Calculated properties

When Y8Ge5Se (space group I-4) is calculated with r²SCAN, the elastic stiffness constant C16 is -3.9 GPa.

When Zn2AlAsO6 (space group C2/c) is calculated with r²SCAN, the elastic stiffness constant C46 is 7.9 GPa.

We ran r²SCAN on C14 HoOs2 and found that its elastic stiffness constant C11 is 299 GPa, its elastic stiffness constant C12 is 209 GPa, its elastic stiffness constant C13 is 198 GPa, its elastic stiffness constant C33 is 275 GPa and its elastic stiffness constant C44 is 57.2 GPa.

We ran r²SCAN+rVV10 on C2H8Ag2ClN5O3S2 (space group P-1) and found that its elastic stiffness constant C24 is -3.4 GPa, its elastic stiffness constant C25 is -2.3 GPa, its elastic stiffness constant C26 is -0.3 GPa, its elastic stiffness constant C34 is -11.5 GPa, its elastic stiffness constant C35 is -0.1 GPa and its elastic stiffness constant C36 is 0.7 GPa.

We ran r²SCAN on BaNb2N4 (space group Cc) and found that its elastic stiffness constant C11 is 80.2 GPa, its elastic stiffness constant C12 is 35.7 GPa, its elastic stiffness constant C13 is 54.2 GPa, its elastic stiffness constant C22 is 40.3 GPa, its elastic stiffness constant C23 is 17.8 GPa and its elastic stiffness constant C33 is 56.8 GPa.

When BaRh3Sn2 (space group P6/mmm) is calculated with r²SCAN, the elastic stiffness constant C11 is 170 GPa, the elastic stiffness constant C12 is 51.4 GPa, the elastic stiffness constant C13 is 94.6 GPa, the elastic stiffness constant C33 is 244 GPa and the elastic stiffness constant C44 is 68.0 GPa.

When Ta4Co4Si7 (space group I4/mmm) is calculated with r²SCAN, the elastic stiffness constant C11 is 447 GPa, the elastic stiffness constant C12 is 154 GPa, the elastic stiffness constant C13 is 124 GPa, the elastic stiffness constant C33 is 439 GPa, the elastic stiffness constant C44 is 128 GPa and the elastic stiffness constant C66 is 145 GPa.

We ran r²SCAN on Sc4RuCu2 (space group R-3m) and found that its elastic stiffness constant C11 is 141 GPa, its elastic stiffness constant C12 is 57.3 GPa, its elastic stiffness constant C13 is 60.6 GPa, its elastic stiffness constant C33 is 116 GPa, its elastic stiffness constant C44 is 51.7 GPa and its elastic stiffness constant C14 is 15.1 GPa.

When Hg2P2Se6 (space group C2/c) is calculated with r²SCAN+rVV10, the elastic stiffness constant C44 is 8.1 GPa, the elastic stiffness constant C55 is 5.6 GPa, the elastic stiffness constant C66 is 19.7 GPa, the elastic stiffness constant C15 is -1.6 GPa, the elastic stiffness constant C25 is 0.5 GPa and the elastic stiffness constant C35 is 1.3 GPa.

When Ge7Si9 (space group P1) is calculated with r²SCAN, the elastic stiffness constant C45 is 0.0 GPa, the elastic stiffness constant C46 is 0.0 GPa and the elastic stiffness constant C56 is 13.2 GPa.

When CrTiO4 (space group C2/m) is calculated with r²SCAN+U, the elastic stiffness constant C11 is 318 GPa, the elastic stiffness constant C12 is 129 GPa, the elastic stiffness constant C13 is 114 GPa, the elastic stiffness constant C22 is 321 GPa, the elastic stiffness constant C23 is 113 GPa and the elastic stiffness constant C33 is 394 GPa.

When CaCuF6 (space group P-1) is calculated with r²SCAN, the elastic stiffness constant C24 is -6.9 GPa, the elastic stiffness constant C25 is 5.5 GPa, the elastic stiffness constant C26 is 1.0 GPa, the elastic stiffness constant C34 is 18.5 GPa, the elastic stiffness constant C35 is -7.7 GPa and the elastic stiffness constant C36 is -5.1 GPa.

When Ba(O2)2 (space group P21/c) is calculated with r²SCAN, the elastic stiffness constant C11 is 71.1 GPa, the elastic stiffness constant C12 is 23.2 GPa, the elastic stiffness constant C13 is 17.1 GPa, the elastic stiffness constant C22 is 63.0 GPa, the elastic stiffness constant C23 is 23.6 GPa and the elastic stiffness constant C33 is 31.4 GPa.

We ran r²SCAN on CuMgO2 (space group I41/amd) and found that its elastic stiffness constant C11 is 393 GPa, its elastic stiffness constant C12 is 139 GPa, its elastic stiffness constant C13 is 97.2 GPa, its elastic stiffness constant C33 is 137 GPa, its elastic stiffness constant C44 is 78.4 GPa and its elastic stiffness constant C66 is 145 GPa.

When Dy8CoGa3 (space group P63mc) is calculated with r²SCAN, the elastic stiffness constant C11 is 101 GPa, the elastic stiffness constant C12 is 49.2 GPa, the elastic stiffness constant C13 is 40.9 GPa, the elastic stiffness constant C33 is 72.9 GPa and the elastic stiffness constant C44 is 45.6 GPa.

When C16H28Co2N2O22P4 (space group P-1) is calculated with r²SCAN+rVV10, the elastic stiffness constant C24 is 5.8 GPa, the elastic stiffness constant C25 is -1.9 GPa, the elastic stiffness constant C26 is 1.5 GPa, the elastic stiffness constant C34 is 8.4 GPa, the elastic stiffness constant C35 is -16.8 GPa and the elastic stiffness constant C36 is -5.5 GPa.

We ran r²SCAN+rVV10 on CuTe2Cl (space group P21/c) and found that its elastic stiffness constant C46 is -0.1 GPa.

When YbRhB4 (space group Pbam) is calculated with r²SCAN, the elastic stiffness constant C11 is 465 GPa, the elastic stiffness constant C12 is 99.5 GPa, the elastic stiffness constant C13 is 102 GPa, the elastic stiffness constant C22 is 467 GPa, the elastic stiffness constant C23 is 103 GPa and the elastic stiffness constant C33 is 388 GPa.

When ZnNi2AsO6 (space group P1) is calculated with r²SCAN+U, the elastic stiffness constant C24 is -13.0 GPa, the elastic stiffness constant C25 is -3.0 GPa, the elastic stiffness constant C26 is 1.9 GPa, the elastic stiffness constant C34 is -5.6 GPa, the elastic stiffness constant C35 is -2.9 GPa and the elastic stiffness constant C36 is -3.8 GPa.

When Sr2As6O11 (space group P1) is calculated with r²SCAN, the elastic stiffness constant C45 is -0.1 GPa, the elastic stiffness constant C46 is -4.8 GPa and the elastic stiffness constant C56 is -3.7 GPa.

We ran r²SCAN+U on Cu2NiF6 (space group C2/m) and found that its elastic stiffness constant C46 is 3.6 GPa.

We ran r²SCAN+rVV10 on C15H9BrCl2O (space group P-1) and found that its elastic stiffness constant C24 is 0.4 GPa, its elastic stiffness constant C25 is 0.2 GPa, its elastic stiffness constant C26 is 0.1 GPa, its elastic stiffness constant C34 is -8.9 GPa, its elastic stiffness constant C35 is -4.1 GPa and its elastic stiffness constant C36 is 4.2 GPa.

When YWO4Br (space group P-1) is calculated with r²SCAN, the elastic stiffness constant C44 is 14.0 GPa, the elastic stiffness constant C55 is 26.4 GPa, the elastic stiffness constant C66 is 16.6 GPa, the elastic stiffness constant C14 is -2.1 GPa, the elastic stiffness constant C15 is 5.2 GPa and the elastic stiffness constant C16 is 4.7 GPa.

We ran r²SCAN on V3Al (space group Fm-3m) and found that its elastic stiffness constant C11 is 220 GPa, its elastic stiffness constant C12 is 112 GPa and its elastic stiffness constant C44 is 104 GPa.